DFT results

Within DFT (r2SCAN), V3Pd4 [P6/mmm] is found to have a cell volume (Z = 1) of 98.49 Å³.

InGa3SbAs3 [P1] was studied in DFT-PBEsol, where its unit-cell volume equals 407.0 Å³ and its number of formula units Z equals 2.

Within DFT-PBEsol, InBi2 [P6/mmm] is found to have a unit cell volume (3 atoms) of 89.64 Å³.

Within DFT (r2SCAN), Cs2HfS3 [Cmcm] is found to have a volume of the conventional unit cell of 808.8 Å³, a number of atoms in the cell of 24 and a volume per atom of 33.70 Å³.

Within SOGGA, NiSn [P63/mmc] is found to have a volume of the unit cell (Z = 2) of 66.29 Å³.

Within MACE-MPA-0 (machine-learned potential), Ba2ZrFeO6 [Fm-3m] is found to have a volume of the conventional unit cell of 570.1 Å³ and a number of formula units Z of 4.

Within DFT (r2SCAN), Ba3SrMg [Pm-3m] is found to have a volume of the unit cell (15 atoms) of 804.6 Å³ and a volume per atom of 53.64 Å³.

VWMo2 [Fm-3m] was studied in DFT (r2SCAN), where its unit-cell volume (Z = 4) equals 241.4 Å³ and its volume per atom equals 15.09 Å³.

Within vdW-DF-C09, Cs2K2OBr2 [I4/mmm] is found to have a cell volume (14 atoms) of 460.8 Å³ and a volume per atom of 32.91 Å³.

Within DFT (r2SCAN), niobium phosphide [P-6m2] is found to have a conventional cell volume (Z = 1) of 31.98 Å³.

Within PET-OMat-S (machine-learned potential), Co3TlAl2 [P4/mmm] is found to have a cell volume V of 79.48 Å³ and a number of formula units Z of 1.

Within SevenNet-0 (machine-learned potential), NiZrF6 [R-3] is found to have a volume of the unit cell (hexagonal axes) of 401.5 Å³ and a number of formula units Z of 3.

Within optB86b-vdW, NbNi2 [Fd-3m] is found to have a cell volume V of 306.0 Å³, a number of atoms in the cell of 24 and a volume per atom of 12.75 Å³.

Within SCAN, RuB [P-6m2] is found to have a unit cell volume of 19.79 Å³ and a number of formula units Z of 1.

Within PET-OMAD-S (machine-learned potential), antiperovskite Ba3SnO [Pm-3m] is found to have a conventional cell volume of 158.2 Å³ and a number of formula units Z of 1.

Within DFT (r2SCAN), SrIn2S4 [Imma] is found to have a unit cell volume of 718.8 Å³ and a number of formula units Z of 4.

Within DFT (r2SCAN), Be3WO6 [R3] is found to have a unit-cell volume (hexagonal axes) of 272.1 Å³ and a number of atoms in the cell of 30.

Nd2PtO4 [Cmce] was studied in DFT (r2SCAN), where its cell volume equals 409.4 Å³ and its number of atoms in the cell equals 28.

Within r²SCAN+rVV10, C12H34Cl2N4O2P2Pt [P-1] is found to have a unit cell volume of 523.8 Å³ and a number of formula units Z of 1.

Within r²SCAN+rVV10, Cs2CdSnSe4 [C2/c] is found to have a unit-cell volume (Z = 8) of 2269 Å³.

Within DFT (r2SCAN), BaRuSn4 [I4/mcm] is found to have a cell volume V of 687.4 Å³ and a number of formula units Z of 4.

Within DFT (r2SCAN), SrCa3Ni13 [R3m] is found to have a volume of the conventional unit cell (hexagonal axes) of 772.6 Å³ and a number of formula units Z of 3.

Within DFT-PBEsol, Sr3Pd3Ga2Sn [Imm2] is found to have a volume of the conventional unit cell of 800.7 Å³ and a number of atoms in the cell of 36.

Within hybrid DFT (HSE06), Co2Pd4Ni5 [C2/m] (remark: doubtful: the cells may be in different spin or electronic states, so their differences needn't come from the stated change) is found to have a unit cell volume of 291.4 Å³ and a number of formula units Z of 2.

Within DFT-PBEsol, InAl3P2Sb2 [Amm2] is found to have a cell volume of 412.1 Å³ and a number of atoms in the cell of 16.

SnGeSb2S5 [R3m] was studied in rVV10, where its unit cell volume (hexagonal axes) equals 677.7 Å³ and its number of atoms in the cell equals 27.

Mn3InGaAl [Pm] was studied in DFT (r2SCAN), where its unit cell volume equals 92.75 Å³ and its number of atoms in the cell equals 6.

Within DFT-PBEsol, SiGe [P4122] is found to have a unit cell volume of 170.1 Å³ and a number of atoms in the cell of 8.

WC-type hafnium monosulfide [P-6m2] was studied in MACE-MPA-0 (machine-learned potential), where its unit cell volume equals 34.32 Å³ and its number of atoms in the cell equals 2.

TaWMo2P4 [Pmm2] was studied in DFT-PBE, where its unit cell volume (Z = 2) equals 238.5 Å³.

AgAuNiSn [P3m1] was studied in DFT (r2SCAN), where its conventional cell volume (4 atoms) equals 70.85 Å³ and its volume per atom equals 17.71 Å³.

Within PET-OMAD-S (machine-learned potential), tungsten aluminum boride [Cmcm] is found to have a cell volume V of 138.0 Å³ and a number of formula units Z of 4.